According to PBE0, a defect pair of Mg on the Hf site and Si on the Hf site in baddeleyite-type hafnium dioxide (remark: the host may rearrange around Mg_Hf–Si_Hf(0)) has a (0/-2) defect level above the top of the valence band of 2.01 eV.
According to DFT-r2SCAN, indium gallium zinc oxide (InGaZnO4) in R3m ((0001) plane strained biaxially by -1%) has an elastic strain energy of 2.298 meV per atom and an average in-plane stress (tensile positive) of -3.019 GPa.
According to r²SCAN+rVV10, Pm-3m PrHg(100) on P63cm YInO3(10-10) has a shortest film–substrate distance of 2.19 Å and an interface dipole potential of 0.14 eV.
According to DFT-HSE06, the (110) face of monticellite (calcium magnesium orthosilicate) in Pnma (SiO-terminated, with 2 O and O beneath, from the bulk band edges) has a surface ionization potential of 7.7 eV.
According to r²SCAN shifted to the HSE06 gap, KCuHfSe2S in Cmcm has a n (E ∥ a, λ = 589 nm) of 3.12, an index of refraction along b at a wavelength of 589 nm of 2.71 and a nc(589 nm) of 3.18.
According to DFT-r2SCAN, Zr6BBi2 in P-62m has an elastic shear modulus of 64.5 GPa, a Young's modulus of elasticity of 163 GPa, a Poisson's ratio ν of 0.26, a density ρ of 8.40 g/cm^3, a bulk modulus (K) of 114 GPa and a Ranganathan–Ostoja-Starzewski anisotropy index of 0.18.
At the r²SCAN+rVV10 level, CuAu-type In0.5Ga0.5As (300 K) shows a frequency ω at which the normalized cumulative κL reaches 50% of 45 cm-1 and a frequency ω at which the normalized cumulative κL reaches 90% of 102 cm-1.
According to DFT-r2SCAN, ZnIrCa in Imma has an avg. Bader vol. (Ca) of 12.8 Å3, an avg. Bader vol. (Ir) of 25.1 Å3 and an avg. Bader vol. (Zn) of 15.6 Å3.
According to r²SCAN+rVV10, Ga6CuSb7Te8Cl24 in P-1 has a band center ε_5s − E_VBM of occupied Sb states of -8.59 eV, an electron occupation of the 5p subshell per antimony atom of 2.6, an electron occupation of the 5s subshell per tellurium atom of 1.9, a band center ε_5s − E_VBM of occupied Te states of -10.86 eV, an electron occupation of the 5p subshell per tellurium atom of 4.0 and a band center ε_5p − E_VBM of occupied Te states of -2.42 eV.
According to DFT-HSE06, Cd2SiP4O14 in C2/c has a computed band gap of 6.2 eV.
According to r²SCAN+U, CrAlGeO6 in P4_2nm (300 K) has a percentage ratio of third-order to harmonic forces under classical thermal sampling of 14, a percent of heat-carrying phonon scattering due to four-phonon processes of 3 and a percentage of lattice thermal conductivity from wave-like tunnelling of 3.
At the RPBE level, the (100) face of In20Au4CuRh5LiNa in Cm shows an adsorption energy of atomic hydrogen at the GGA-RPBE level of -0.06 eV, an OH adsorption energy (RPBE) of -0.48 eV and a RPBE adsorption energy difference ΔE_H − ΔE_OH of 0.42 eV.
At the r²SCAN and r²SCAN+rVV10 level, ordered Mg0.25Cd0.75S in P-43m (remark: signs depend on the cell's orientation) shows an ionic contribution to the clamped EO tensor element r41 of -0.87 pm/V.
At the DFT-r2SCAN level, TlLa3O in Pm-3m shows a width of the energy window where the principal components of Re ε differ in sign of 0.00 eV, a C* of 1, a lightness L* of 80.2, a redness (a*) of 1, a CIELAB yellow-blue coordinate b* of 0.0 and a minimum ħω_p over polarizations of 3.83 eV.
At the r²SCAN+U level, Ti3FeKO8 in Cm shows an elastic shear modulus of 44 GPa and a Young's modulus of elasticity of 119 GPa.
According to DFT-r2SCAN, V3CP in Cmcm has a critical temperature Tc (Coulomb pseudopotential μ* = 0.10) of 9.7 K and a critical temperature Tc (Coulomb pseudopotential μ* = 0.16) of 4.8 K.
According to Boltzmann equation in r²SCAN, ordered Rb0.5Na0.5AlC2N4 in P2_12_12 (temperature: 300) has a mean fractional phonon linewidth ⟨Γ/ω⟩ at T = 300 K from r²SCAN of 3.8 % and a relative coherence contribution to the lattice thermal conductivity at 300 K (r2SCAN) of 60 %.
According to HSE06+SOC, p-type conduction in scandium orthotantalate (ScTaO4) in C2/c has a Seebeck coefficient (1e+18 cm⁻³ doping, 900 K) of 808 μV/K, a Seebeck coefficient (1e+19 cm⁻³ doping, 900 K) of 610 μV/K, a Seebeck coefficient (1e+20 cm⁻³ doping, 900 K) of 412 μV/K and a Seebeck coefficient (1e+21 cm⁻³ doping, 900 K) of 218 μV/K.
According to DFT-r2SCAN, MgCa2BaSi2O8 in P-3 has an E above hull of 0.0 meV per atom, an E_coh per atom of 6.12 eV atom⁻¹ and a density ρ of 4.08 g/cm^3.
At the r²SCAN with spin-orbit coupling level, NiCo in P-6m2 (spins: c) shows an absolute energy offset of the nearest Weyl/Dirac point from the Fermi energy in r²SCAN of 0.37 eV.
At the r²SCAN+SOC level, p-type conduction in KSb4F13 in I4/m (remark: The holes are so heavy that they may hop rather than move in bands, which the calculation assumes) shows a Seebeck coefficient (1e+18 cm⁻³ doping, 900 K) of 831 μV/K, a Seebeck coefficient (1e+19 cm⁻³ doping, 900 K) of 633 μV/K, a Seebeck coefficient (1e+20 cm⁻³ doping, 900 K) of 435 μV/K and a Seebeck coefficient (1e+21 cm⁻³ doping, 900 K) of 238 μV/K.
At the DFT-HSE06 level, cubic CsMgPO4·6H2O shows a computed band gap of 6.4 eV.
According to DFT-HSE06, ordered In0.5Ga0.5P0.75As0.25 in Pm has a computed band gap of 0.9 eV.
According to r²SCAN with HSE06's shift, amorphous Ge32Sb5Te63 (at.%) (remark: a learned potential made the glass; this method failed a lab check: Tauc gap, between like materials) has a computed optical band gap (Tauc) of 0.466 eV.
At the DFT-r2SCAN level, FeTaP in Pnma shows a free-carrier plasma frequency of 1.88 eV, a Fermi velocity vF (rms) of 2.70 ×10⁵ m/s, a ρλ of 38.5 ×10⁻¹⁶ Ω m², a ħω_p,min of 1.65 eV, a largest principal value of ωp of 2.12 eV and a ρλ along the most favorable axis of 30.9 ×10⁻¹⁶ Ω m².
According to DFT-HSE06, GaSe2 in P1 (+2.4% uniaxial strain along [100], other dimensions held) has an electron effective mass of 0.25 m₀.
At the DFT-r2SCAN level, RhSi3P3 in P1 shows a bulk-to-shear modulus ratio of 1.39, a vl of 8.04 km/s, a transverse sound velocity of 4.87 km/s, a Debye velocity of 5.38 km/s, a Debye temperature of 628 K and a minimum lattice thermal conductivity κ_min of 1.5 W/m-K.
According to DFT-r2SCAN, Al3Cu2Ba in P6/mmm has a small-sphere absorption in water over the 400–700 nm range of 17 μm²/μm³ and a small-sphere absorption in water over the 700–1350 nm range of 4.0 μm²/μm³.
At the r²SCAN+U level, CrTlP2O7 in P2_1/c shows a size of the spin moment per chromium atom with spin-orbit interaction included of 2.41 Bohr magnetons.
According to DFT-r2SCAN, YbLa3O4Se3 in Amm2 has an electron occupation of the 5d subshell per lanthanum atom of 1.3, a band center ε_5d − E_VBM of occupied La states of -3.03 eV, an electron occupation of the 4f subshell per lanthanum atom of 0.2, a band center ε_4f − E_VBM of occupied La states of -2.19 eV, an electron occupation of the 5d subshell per ytterbium atom of 1.3 and a band center ε_5d − E_VBM of occupied Yb states of -3.00 eV.
According to DFT-r2SCAN, GaAuBa3 in C2/m has a magnetization M of 0.0 μB/atom.
At the DFT-r2SCAN level, Ca5Al9 in R-3m shows a formation energy from the elements of -0.3 eV atom⁻¹.